Computed values

When Pb3C2Ge (P21) is calculated with DFT (PBE), the unit cell volume is 279.5 Å³, the number of atoms in the cell is 12 and the volume per atom is 23.29 Å³.
When Mo2ZrO8 (C2/m) is calculated with rev-vdW-DF2, the unit cell volume (Z = 2) is 350.9 Å³.
We ran r2SCAN meta-GGA on AuKCs3I2Cl (Pm) and found that its unit cell volume is 389.7 Å³ and its number of formula units Z is 1.
When Al3Ga2PdMg3 (P-62m) is calculated with optB88-vdW, the unit cell volume is 166.3 Å³ and the number of atoms in the cell is 9.
When MgLiRbI4 (I222) is calculated with r2SCAN meta-GGA, the unit cell volume is 595.6 Å³, the number of formula units Z is 2 and the volume per atom is 42.54 Å³.
When YFe2Ga2C (P4/mmm) is calculated with HSE06 hybrid DFT, the unit cell volume (Z = 1) is 79.94 Å³.
We ran r2SCAN meta-GGA on Co2LaP2 (P4/nmm) and found that its unit cell volume (10 atoms) is 150.6 Å³.
When Ir3La (R-3m) is calculated with PET-OMat (a learned potential that was trained on PBE), at its own relaxed structure and not DFT's, the unit cell volume (hexagonal axes) is 676.8 Å³ and the number of atoms in the cell is 36.
When SnCaTe2 (R-3m) is calculated with r²SCAN+rVV10, the unit cell volume (hexagonal axes) is 388.4 Å³ and the number of atoms in the cell is 12.
We ran DFT-LDA on ilmenite-type SnZnO3 (R-3) and found that its unit cell volume (hexagonal axes) is 333.2 Å³, its number of formula units Z is 6 and its volume per atom is 11.11 Å³.
We ran DFT-LDA on HgCdSe2 (Cm) and found that its unit cell volume (16 atoms) is 445.4 Å³ and its volume per atom is 27.83 Å³.
When Al3GaAsP2Sb (Cm) is calculated with PET-OMat-S (machine-learned potential), the unit cell volume is 378.8 Å³ and the number of atoms in the cell is 16.
We ran BEEF-vdW on AlAuMg4 (I422) and found that its unit cell volume is 249.8 Å³, its number of formula units Z is 2 and its volume per atom is 20.82 Å³.
We ran r²SCAN+D3(BJ) on CaO4Cl2 (Ccce) and found that its unit cell volume is 396.7 Å³, its number of formula units Z is 4 and its volume per atom is 14.17 Å³.
We ran r²SCAN+U on PuH2S3O12 (P-1) and found that its unit cell volume (Z = 2) is 429.5 Å³ and its volume per atom is 11.93 Å³.
When Mo5Mn4V (P4/mmm) is calculated with DFT (PBEsol), the unit cell volume (10 atoms) is 131.0 Å³.
We ran rVV10 on TiMo2S3Se3 (R3) and found that its unit cell volume (hexagonal axes, 27 atoms) is 539.4 Å³.
We ran rVV10 on skutterudite IrSb3 and found that its unit cell volume is 857.6 Å³ and its number of formula units Z is 8.
We ran r2SCAN meta-GGA on CdBeGe2P4 (I-4) and found that its unit cell volume (16 atoms) is 318.2 Å³.
We ran r²SCAN+rVV10 on GdIBr (R3m) and found that its unit cell volume (hexagonal axes) is 297.8 Å³ and its number of atoms in the cell is 9.
We ran DFT (PBE) on SnMgLi2 (P63/mmc) and found that its unit cell volume is 175.4 Å³ and its number of atoms in the cell is 8.
We ran SevenNet-l3i5 (machine-learned potential) on Mn3Ni3SbP2 (P-6) and found that its unit cell volume is 113.1 Å³ and its number of atoms in the cell is 9.
We ran r²SCAN+D3(BJ)-ATM on C5H11NO2 (P21/c) and found that its unit cell volume (76 atoms) is 634.3 Å³.
We ran r2SCAN meta-GGA on SnMnO4 (I41md) and found that its unit cell volume is 255.8 Å³, its number of formula units Z is 4 and its volume per atom is 10.66 Å³.
When TaRh (Pmma) is calculated with DFT (PBEsol), the unit cell volume (Z = 2) is 61.87 Å³.
We ran r2SCAN meta-GGA on InMgSc (P63/mmc) and found that its unit cell volume is 133.4 Å³ and its number of atoms in the cell is 6.
We ran r2SCAN meta-GGA on TmFeAl (Amm2) and found that its unit cell volume is 425.3 Å³ and its number of formula units Z is 8.
We ran r²SCAN+rVV10 on GaIn3N3Sb (P3m1) and found that its unit cell volume (Z = 1) is 147.0 Å³.
We ran r²SCAN+U on Mn3Zn2O8 (R-3m) and found that its unit cell volume (hexagonal axes) is 406.0 Å³ and its number of formula units Z is 3.
When tetragonal ZrO2 is calculated with SevenNet-0+D3(BJ) (machine-learned potential), the unit cell volume (Z = 2) is 68.83 Å³.
We ran r²SCAN+rVV10 on La2AsP (R-3m) and found that its unit cell volume (hexagonal axes) is 342.6 Å³ and its number of formula units Z is 3.
When TiAl3MgNaSi2O12 (C2) is calculated with r2SCAN meta-GGA, the unit cell volume is 448.0 Å³, the number of atoms in the cell is 40 and the volume per atom is 11.20 Å³.